Computed values

orthorhombic GeS in Pnma | rVV10 | lowest Γ-point phonon frequency excluding acoustic modes (imaginary reported as negative): 40.70 cm⁻¹
AgAlGeTe4 in I-4, mobile holes (h⁺) | HSE06 with spin–orbit coupling | S (600 K, doping 1e+18 cm⁻³): 502 μV K⁻¹ | S (600 K, doping 1e+19 cm⁻³): 314 μV K⁻¹ | S (600 K, doping 1e+20 cm⁻³): 175 μV K⁻¹ | S (600 K, doping 1e+21 cm⁻³): 85 μV K⁻¹